Task: estimate the r²SCAN+rVV10 result for ScSe5 (Cmcm, #63) (remark: has imaginary modes).
Answer: most imaginary phonon frequency -12 cm-1 and highest phonon frequency 327 cm-1

Q: What does r2SCAN give for VPbOF5 (Pbcm, #57) (remark: has imaginary modes)?
A: The most imaginary phonon frequency is -25 cm-1, the highest phonon frequency is 1100 cm-1 and the highest longitudinal phonon frequency at gamma is 1100 cm-1.

Task: estimate the r2SCAN result for δ-tungsten mononitride (P-6m2, #187) (remark: has imaginary modes).
Answer: most imaginary phonon frequency -214 cm-1 and highest phonon frequency 581 cm-1

Q: What does r²SCAN+rVV10 give for borcarite Ca4Mg[B4O6(OH)6](CO3)2 (remark: has imaginary modes)?
A: The most imaginary phonon frequency is -635 cm-1 and the highest phonon frequency is 3863 cm-1.

Q: What does r2SCAN give for InNbO4 (indium orthoniobate) (Cmmm, #65) (remark: has imaginary modes)?
A: The most imaginary phonon frequency is -130 cm-1, the highest phonon frequency is 826 cm-1 and the highest longitudinal phonon frequency at gamma is 823 cm-1.

Q: What does r2SCAN give for Ag2PtF6 (P42/mnm) (remark: has imaginary modes)?
A: The most imaginary phonon frequency is -34 cm-1, the highest phonon frequency is 573 cm-1 and the highest longitudinal phonon frequency at gamma is 572 cm-1.

Task: estimate the r²SCAN+rVV10 result for CaAg2SiSe4 (I222) (remark: has imaginary modes).
Answer: most imaginary phonon frequency -38 cm-1, highest phonon frequency 430 cm-1 and highest longitudinal phonon frequency at gamma 425 cm-1

Q: What does r²SCAN+rVV10 give for SnHgAg2Te2S2 (Fmm2, #42) (remark: has imaginary modes)?
A: The most imaginary phonon frequency is -12 cm-1.